First-principles data

[DFT-LDA] SnHfSiO6 in P2: volume of the unit cell = 176.1 Å³, number of formula units Z = 1
[r2SCAN+rVV10] GaSn2O3(BO3) in P-1: unit cell volume = 926.4 Å³, number of atoms in the cell = 80, volume per atom = 11.58 Å³
[revTPSS] intermetallic NbAl in Cmmm: volume of the conventional unit cell = 66.08 Å³, number of atoms in the cell = 4
[r²SCAN] Ce3Pr2TbN6 in C2/m: cell volume = 395.3 Å³, number of atoms in the cell = 24